Within DFT (r2SCAN), Sc6PdIn5 (space group Cmmm) is found to have a conventional cell volume of 515.8 Å³ and a number of atoms in the cell of 24.
Within DFT (LDA), BSi2As (space group I-42d) is found to have a conventional cell volume of 253.5 Å³, a number of atoms in the cell of 16 and a volume per atom of 15.84 Å³.
the hafnium nickel germanide Hf3NiGe2 (space group Pnma, no. 62) was studied in r2SCAN+rVV10, where its conventional cell volume equals 419.2 Å³, its number of formula units Z equals 4 and its volume per atom equals 17.47 Å³.
Within MS-B86bl, the tantalum hafnium silicide Ta2HfSi6 (space group C222, no. 21) is found to have a conventional cell volume of 267.6 Å³, a number of atoms in the cell of 18 and a volume per atom of 14.87 Å³.
Within DFT (r2SCAN), RaAl2Si2O8 (space group P-3, no. 147) is found to have a conventional cell volume of 195.7 Å³ and a number of atoms in the cell of 13.
RuIr2NiAl4 intermetallic (space group Pmmm, no. 47) was studied in DFT (r2SCAN), where its conventional cell volume equals 103.8 Å³ and its number of formula units Z equals 1.
PtSn4 intermetallic (space group Ccce, no. 68) was studied in DFT-PBEsol, where its conventional cell volume (20 atoms) equals 468.2 Å³.
Within r2SCAN+U+rVV10, Cu(CO2)(BF4) (space group C2, no. 5) is found to have a conventional cell volume of 277.2 Å³, a number of formula units Z of 2 and a volume per atom of 15.40 Å³.
hexagonal MnTe was studied in CHGNet 0.3.0 (machine-learned potential) (remark: not the ground state), where its conventional cell volume equals 90.94 Å³ and its number of atoms in the cell equals 4.
Within rev-vdW-DF2, the lead tin oxide PbSnO2 (space group Pmma, no. 51) is found to have a conventional cell volume of 154.9 Å³ and a number of atoms in the cell of 8.
the cobalt titanium oxide CoTiO3 (space group R-3, no. 148) was studied in DFT (r2SCAN), where its conventional cell volume (hexagonal axes) equals 305.7 Å³, its number of atoms in the cell equals 30 and its volume per atom equals 10.19 Å³.
Within DFT (r2SCAN), W4Si8O27 (space group P4, no. 75) is found to have a conventional cell volume of 597.9 Å³ and a number of formula units Z of 1.
Zr2CuZn6 intermetallic (space group P-3m1, no. 164) was studied in DFT-PBEsol, where its conventional cell volume equals 137.9 Å³ and its number of atoms in the cell equals 9.
Within DFT (r2SCAN), Na2Mn(SO4)F2 (space group C2221) is found to have a conventional cell volume of 480.4 Å³ and a number of formula units Z of 4.
Ba5Sb4Te3 (space group C2/m) was studied in r2SCAN+rVV10, where its conventional cell volume equals 985.0 Å³ and its number of formula units Z equals 2.
Ag2Cu3PdSn2 intermetallic (space group Pm, no. 6) was studied in DFT-PBEsol, where its conventional cell volume (Z = 1) equals 125.0 Å³ and its volume per atom equals 15.62 Å³.